First-principles data

r²SCAN+rVV10 predicts that Be2SiS4 (No. 82) has a conventional cell volume (14 atoms) of 234.2 Å³ and a volume per atom of 16.73 Å³.

BLYP+SOC gives Fr4CuBr3 (No. 65) a unit cell volume of 929.6 Å³, a number of atoms in the cell of 16 and a volume per atom of 58.10 Å³.

MACE-MPA-0 (machine-learned potential) predicts that α-Cr has a unit cell volume of 23.52 Å³ and a number of atoms in the cell of 2.

r²SCAN predicts that BaPd4Ga6 (No. 187) has a unit cell volume of 196.7 Å³ and a number of formula units Z of 1.

r²SCAN gives GdMoB2 (No. 62) a unit cell volume of 214.2 Å³ and a number of atoms in the cell of 16.

r²SCAN predicts that MgCdZn4Te6 (No. 156) has a volume of the unit cell of 365.8 Å³ and a number of atoms in the cell of 12.

PET-MAD-S 1.6 (machine-learned potential) predicts that Ag7Al (No. 2) has a conventional cell volume of 137.1 Å³ and a number of atoms in the cell of 8.

r²SCAN predicts that Hf3InC2 MAX phase has a cell volume of 190.8 Å³ and a number of formula units Z of 2.

PBEsol gives Pb4SiGe3 (R3m) a volume of the unit cell (hexagonal axes) of 705.6 Å³, a number of formula units Z of 3 and a volume per atom of 29.40 Å³.

r²SCAN predicts that WMoPt2 (P4/mmm) has a unit-cell volume (4 atoms) of 60.84 Å³ and a volume per atom of 15.21 Å³.

PET-OMat-S (machine-learned potential) gives Si7C (No. 38) a volume of the conventional unit cell (16 atoms) of 281.4 Å³ and a volume per atom of 17.59 Å³.

HSE06 predicts that YInSc2Te2 (No. 99) has a cell volume of 158.8 Å³ and a number of atoms in the cell of 6.

PBE gives Pb2SSe (No. 123) a unit cell volume (4 atoms) of 114.5 Å³ and a volume per atom of 28.61 Å³.

PBEsol predicts that Cd2BeS3 (P3m1) has a cell volume of 126.4 Å³ and a number of atoms in the cell of 6.

PBE gives NaGdF4 (I41/a) a unit-cell volume of 345.6 Å³ and a number of formula units Z of 4.

GFN1-xTB (tight binding) predicts that BeAg2I2Br2 (No. 42) has a volume of the conventional unit cell of 925.4 Å³, a number of formula units Z of 4 and a volume per atom of 33.05 Å³.

LDA gives anti-Ruddlesden–Popper Ca4As2O a unit-cell volume (Z = 2) of 299.5 Å³.

r²SCANh predicts that Li3LaAs2 (No. 186) has a cell volume of 246.5 Å³ and a number of atoms in the cell of 12.

PBE predicts that Er2Ir5B2 (No. 166) has a cell volume V (hexagonal axes, 54 atoms) of 811.1 Å³ and a volume per atom of 15.02 Å³.

PBEsol predicts that Li2InGaSe4 (I-42m) has a conventional cell volume of 372.6 Å³ and a number of formula units Z of 2.

PBEsol predicts that Zn3SSeTe (Cm) has a volume of the unit cell of 275.2 Å³ and a number of atoms in the cell of 12.

PET-OMAD-S (machine-learned potential) predicts that W3Ta8Mo (No. 71) has a unit cell volume of 404.4 Å³ and a number of formula units Z of 2.

PBEsol gives cassiterite (SnO2) a cell volume V of 73.06 Å³, a number of atoms in the cell of 6 and a volume per atom of 12.18 Å³.

LDA predicts that GeBi2Sb2S7 (P3m1) has a cell volume (12 atoms) of 274.9 Å³ and a volume per atom of 22.91 Å³.